{"compound": "Fe4CoPd2Ni", "space_group": "I4/mmm", "system": "-1.2% biaxial strain in the (001) plane", "method": "PBEsol", "energy relative to the unstrained cell [meV/atom]": 3.061, "mean in-plane stress, positive in tension [GPa]": -3.180}
{"compound": "chalcopyrite CuGaTe2", "space_group": "I-42d, #122", "system": "under uniaxial strain of +3% in the [100] direction, other dimensions fixed", "method": "PBEsol", "energy relative to the unstrained cell [meV/atom]": 5.623, "uniaxial stress, positive in tension [GPa]": 2.266}
{"compound": "high quartz (SiO2)", "system": "under uniaxial strain of +1.2% in the [0001] direction", "method": "PBEsol", "energy relative to the unstrained cell [meV/atom]": 0.680, "uniaxial stress, positive in tension [GPa]": 1.206}
{"compound": "W4Ge3Si5", "space_group": "Cm", "system": "+3.6% biaxial strain in the (010) plane", "method": "PET-MAD-S 1.6 (machine-learned potential)", "energy relative to the unstrained cell [meV/atom]": 49.73, "mean in-plane stress, positive in tension [GPa]": 14.96}
{"compound": "Mg2Ni10As3P", "space_group": "C2", "system": "+3% biaxial strain in the (010) plane, other dimensions held", "method": "CHGNet 0.3.0 (machine-learned potential)", "energy relative to the unstrained cell [meV/atom]": 17.74, "mean in-plane stress, positive in tension [GPa]": 6.586}
{"compound": "CsPdBr3", "space_group": "C2/m", "system": "+1.5% biaxial strain in the (100) plane", "method": "r2SCAN", "energy relative to the unstrained cell [meV/atom]": 0.603, "mean in-plane stress, positive in tension [GPa]": 0.167}
{"compound": "BaPt2As", "space_group": "I-42d, #122", "system": "under uniaxial strain of -1% in the [110] direction", "method": "HISS", "energy relative to the unstrained cell [meV/atom]": 0.261, "uniaxial stress, positive in tension [GPa]": -0.285}
{"compound": "Mg2GeO4", "space_group": "Fd-3m", "system": "+2% biaxial strain in the (001) plane", "method": "PET-OMat-S (machine-learned potential)", "energy relative to the unstrained cell [meV/atom]": 6.765, "mean in-plane stress, positive in tension [GPa]": 5.057}
{"compound": "Pt7Pd", "space_group": "Fm-3m, #225", "system": "ε_biax = +2.25% in the (001) plane", "method": "EAM (force field)", "energy relative to the unstrained cell [meV/atom]": 9.781, "mean in-plane stress, positive in tension [GPa]": 4.322}
{"compound": "SnBiSe3", "space_group": "R-3, #148", "system": "ε_biax = -1.6% in the (0001) plane", "method": "PET-OMat-S+D3(BJ) (machine-learned potential)", "energy relative to the unstrained cell [meV/atom]": 3.573, "mean in-plane stress, positive in tension [GPa]": -1.261}
{"compound": "MgGa2Se2Te2", "space_group": "C2, #5", "system": "under biaxial strain of +2% in the (100) plane, other dimensions fixed", "method": "r2SCAN", "energy relative to the unstrained cell [meV/atom]": 5.345, "mean in-plane stress, positive in tension [GPa]": 1.406}
{"compound": "ordered Sr0.25Ca0.75S", "space_group": "P4/mmm, #123", "system": "under uniaxial strain of -0.75% in the [110] direction", "method": "vdW-DF2", "energy relative to the unstrained cell [meV/atom]": 0.481, "uniaxial stress, positive in tension [GPa]": -0.799}
{"compound": "perovskite KZnF3", "system": "under biaxial strain of +2.4% in the (110) plane, other dimensions fixed", "method": "WC", "energy relative to the unstrained cell [meV/atom]": 6.770, "mean in-plane stress, positive in tension [GPa]": 3.881}
{"compound": "Ru", "system": "ε_biax = -0.8% in the (0001) plane", "method": "GFN1-xTB (tight binding)", "energy relative to the unstrained cell [meV/atom]": 2.711, "mean in-plane stress, positive in tension [GPa]": -4.052}
{"compound": "Hf4AgIn3", "space_group": "I4/mmm, #139", "system": "under biaxial strain of +3% in the (100) plane, other dimensions fixed", "method": "PET-OMat-S (machine-learned potential)", "energy relative to the unstrained cell [meV/atom]": 22.88, "mean in-plane stress, positive in tension [GPa]": 5.494}
{"compound": "CsCl-type CoSi", "space_group": "Pm-3m, #221", "system": "ε_biax = -1.5% in the (001) plane", "method": "r2SCAN-L", "remark": "doubtful", "energy relative to the unstrained cell [meV/atom]": 1.565}
{"compound": "beta-InSe", "system": "under uniaxial strain of -1% in the [11-20] direction", "method": "LDA", "energy relative to the unstrained cell [meV/atom]": 0.554, "uniaxial stress, positive in tension [GPa]": -0.623}
{"compound": "trigonal Se", "system": "ε_biax = -1.5% in the (10-10) plane", "method": "r2SCAN+D3(BJ)", "energy relative to the unstrained cell [meV/atom]": 1.772, "mean in-plane stress, positive in tension [GPa]": -0.685}
{"compound": "diamond (C)", "system": "under uniaxial strain of +2.4% in the [111] direction, other dimensions fixed", "method": "AIREBO (force field)", "energy relative to the unstrained cell [meV/atom]": 13.76, "uniaxial stress, positive in tension [GPa]": 31.48}
{"compound": "Sc3S2", "space_group": "R-3m, #166", "system": "under uniaxial strain of -1.2% in the [0001] direction", "method": "SevenNet-l3i5 (machine-learned potential)", "energy relative to the unstrained cell [meV/atom]": 0.786, "uniaxial stress, positive in tension [GPa]": -1.076}
{"compound": "Zn3S2Se", "space_group": "P3m1, #156", "system": "ε_biax = +3% in the (0001) plane", "method": "LDA", "energy relative to the unstrained cell [meV/atom]": 16.06, "mean in-plane stress, positive in tension [GPa]": 4.504}
{"compound": "Cu3CS4", "space_group": "I-42m, #121", "system": "under uniaxial strain of +0.5% in the [001] direction", "method": "PBEsol", "energy relative to the unstrained cell [meV/atom]": 0.102, "uniaxial stress, positive in tension [GPa]": 0.370}
{"compound": "MgZn2SeTe2", "space_group": "P3m1, #156", "system": "under uniaxial strain of +2.4% in the [0001] direction", "method": "MS-PBEl", "energy relative to the unstrained cell [meV/atom]": 2.898, "uniaxial stress, positive in tension [GPa]": 1.449}
{"compound": "Cd3Zn2Se2Te3", "space_group": "Imm2", "system": "-1% biaxial strain in the (010) plane", "method": "PBEsol", "energy relative to the unstrained cell [meV/atom]": 1.445, "mean in-plane stress, positive in tension [GPa]": -0.797}